compound & symmetry & method & ω$_{p}$ [eV] & square root of the mean-square Fermi velocity [×10⁵ m/s] & figure of merit ρ$_{0λ}$ [×10⁻¹⁶ Ω m²] & minimum plasma energy ħω_p [eV] & largest principal value of ω$_{p}$ [eV] & ρλ product along the best axis [×10⁻¹⁶ Ω m²] \\
\hline
hexagonal Sc$_{3}$SbN$_{2}$ & P6$_{3}$/mmc & DFT (r2SCAN) & 4.83 & 5.79 & 13.5 & 3.22 & 5.46 & 11.3 \\